According to r2SCAN meta-GGA, La2Cu4Ga3Al [P-4m2] has a hyperbolic bandwidth of 0.00 eV and a mean imaginary dielectric constant ε₂ due to interband transitions at wavelengths of 800 to 2500 nm of 33.